Within r²SCAN+rVV10, TaSe3 (tantalum triselenide) (#11) (600 K) is found to have a cubic anharmonicity of the forces at classical thermal amplitudes as a percentage of the harmonic term of 20, a 4ph percentage of the scattering rate of heat-carrying modes of 7 and a tunnelling contribution as a percentage of thermal conductivity of 9.
Within r²SCAN, As6 Ca10 O24 Se1 (#147) (300 K) is found to have a cubic anharmonicity of the forces at classical thermal amplitudes as a percentage of the harmonic term of 15, a 4ph percentage of the scattering rate of heat-carrying modes of 18 and a tunnelling contribution as a percentage of thermal conductivity of 45.
Within r²SCAN, Te4 V5 (#12) (600 K) is found to have a cubic anharmonicity of the forces at classical thermal amplitudes as a percentage of the harmonic term of 23, a 4ph percentage of the scattering rate of heat-carrying modes of 7 and a tunnelling contribution as a percentage of thermal conductivity of 3.
Within r²SCAN+U, TmCoO3 (thulium cobaltite) (#62) (300 K) is found to have a cubic anharmonicity of the forces at classical thermal amplitudes as a percentage of the harmonic term of 14, a 4ph percentage of the scattering rate of heat-carrying modes of 6 and a tunnelling contribution as a percentage of thermal conductivity of 3.
Within r²SCAN+rVV10, Sn2Se3 (tin sesquiselenide) (#9) (300 K) is found to have a cubic anharmonicity of the forces at classical thermal amplitudes as a percentage of the harmonic term of 21, a 4ph percentage of the scattering rate of heat-carrying modes of 14 and a tunnelling contribution as a percentage of thermal conductivity of 18.
Within r²SCAN+rVV10, Au1 Ba1 N1 Sr1 (#63) (300 K) is found to have a cubic anharmonicity of the forces at classical thermal amplitudes as a percentage of the harmonic term of 19, a 4ph percentage of the scattering rate of heat-carrying modes of 14 and a tunnelling contribution as a percentage of thermal conductivity of 11.
Within r²SCAN+rVV10, Ba5 Bi3 F1 (#140) (300 K) is found to have a cubic anharmonicity of the forces at classical thermal amplitudes as a percentage of the harmonic term of 21, a 4ph percentage of the scattering rate of heat-carrying modes of 17 and a tunnelling contribution as a percentage of thermal conductivity of 29.
Within r²SCAN+rVV10, orthorhombic germanium disulfide (#43) (300 K) is found to have a cubic anharmonicity of the forces at classical thermal amplitudes as a percentage of the harmonic term of 16, a 4ph percentage of the scattering rate of heat-carrying modes of 34 and a tunnelling contribution as a percentage of thermal conductivity of 19.
Fe1 S5 U2 (#15) (600 K) was studied in r²SCAN, where its cubic anharmonicity of the forces at classical thermal amplitudes as a percentage of the harmonic term equals 24, its 4ph percentage of the scattering rate of heat-carrying modes equals 9 and its tunnelling contribution as a percentage of thermal conductivity equals 23.
O10 P2 Sr1 V2 (#43) (300 K) was studied in r²SCAN+U, where its cubic anharmonicity of the forces at classical thermal amplitudes as a percentage of the harmonic term equals 13, its 4ph percentage of the scattering rate of heat-carrying modes equals 7 and its tunnelling contribution as a percentage of thermal conductivity equals 11.
Within r²SCAN, Be3 F9 K1 Zn1 (#188) (300 K) is found to have a cubic anharmonicity of the forces at classical thermal amplitudes as a percentage of the harmonic term of 20, a 4ph percentage of the scattering rate of heat-carrying modes of 22 and a tunnelling contribution as a percentage of thermal conductivity of 40.
YMgScSe4 (Imma) (at 300 K) was studied in r²SCAN+rVV10, where its cubic anharmonicity of the forces at classical thermal amplitudes as a percentage of the harmonic term equals 20, its 4ph percentage of the scattering rate of heat-carrying modes equals 9 and its tunnelling contribution as a percentage of thermal conductivity equals 3.
CrP2Se6 (R3) (at 600 K) was studied in r²SCAN+rVV10, where its cubic anharmonicity of the forces at classical thermal amplitudes as a percentage of the harmonic term equals 27, its 4ph percentage of the scattering rate of heat-carrying modes equals 11 and its tunnelling contribution as a percentage of thermal conductivity equals 6.
Ca1 Hg1 O2 (#166) (300 K) was studied in r²SCAN, where its cubic anharmonicity of the forces at classical thermal amplitudes as a percentage of the harmonic term equals 19, its 4ph percentage of the scattering rate of heat-carrying modes equals 6 and its tunnelling contribution as a percentage of thermal conductivity equals 1.
Within r²SCAN+rVV10, CsErCdTe3 (Cmcm) (at 300 K) is found to have a cubic anharmonicity of the forces at classical thermal amplitudes as a percentage of the harmonic term of 22, a 4ph percentage of the scattering rate of heat-carrying modes of 13 and a tunnelling contribution as a percentage of thermal conductivity of 7.
S1 Se1 Si1 (#14) (600 K) was studied in r²SCAN+rVV10, where its cubic anharmonicity of the forces at classical thermal amplitudes as a percentage of the harmonic term equals 22, its 4ph percentage of the scattering rate of heat-carrying modes equals 25 and its tunnelling contribution as a percentage of thermal conductivity equals 8.
half-Heusler TaFeSb (F-43m) (at 600 K) was studied in r²SCAN, where its cubic anharmonicity of the forces at classical thermal amplitudes as a percentage of the harmonic term equals 15, its 4ph percentage of the scattering rate of heat-carrying modes equals 6 and its tunnelling contribution as a percentage of thermal conductivity equals 1.
O6 Ta1 Ti1 V2 (#1) (600 K) was studied in r²SCAN+U, where its cubic anharmonicity of the forces at classical thermal amplitudes as a percentage of the harmonic term equals 25, its 4ph percentage of the scattering rate of heat-carrying modes equals 6 and its tunnelling contribution as a percentage of thermal conductivity equals 8.
N4 Sr1 Zn1 Zr2 (#63) (300 K) was studied in r²SCAN, where its cubic anharmonicity of the forces at classical thermal amplitudes as a percentage of the harmonic term equals 13, its 4ph percentage of the scattering rate of heat-carrying modes equals 20 and its tunnelling contribution as a percentage of thermal conductivity equals 15.
Within r²SCAN, rhombohedral Al4C3 (R-3m) (at 600 K) is found to have a cubic anharmonicity of the forces at classical thermal amplitudes as a percentage of the harmonic term of 18, a 4ph percentage of the scattering rate of heat-carrying modes of 9 and a tunnelling contribution as a percentage of thermal conductivity of 4.
Within r²SCAN, Ba2 Cu1 O3 (#71) (300 K) is found to have a cubic anharmonicity of the forces at classical thermal amplitudes as a percentage of the harmonic term of 19, a 4ph percentage of the scattering rate of heat-carrying modes of 5 and a tunnelling contribution as a percentage of thermal conductivity of 3.
In1 Mn1 S4 Sc1 (#74) (300 K) was studied in r²SCAN, where its cubic anharmonicity of the forces at classical thermal amplitudes as a percentage of the harmonic term equals 21, its 4ph percentage of the scattering rate of heat-carrying modes equals 9 and its tunnelling contribution as a percentage of thermal conductivity equals 5.
Within r²SCAN, Ba3Sn2 (P43212) (at 600 K) is found to have a cubic anharmonicity of the forces at classical thermal amplitudes as a percentage of the harmonic term of 29, a 4ph percentage of the scattering rate of heat-carrying modes of 12 and a tunnelling contribution as a percentage of thermal conductivity of 37.
Within r²SCAN, Na3NbO4 (sodium orthoniobate) (#12) (300 K) is found to have a cubic anharmonicity of the forces at classical thermal amplitudes as a percentage of the harmonic term of 17, a 4ph percentage of the scattering rate of heat-carrying modes of 17 and a tunnelling contribution as a percentage of thermal conductivity of 28.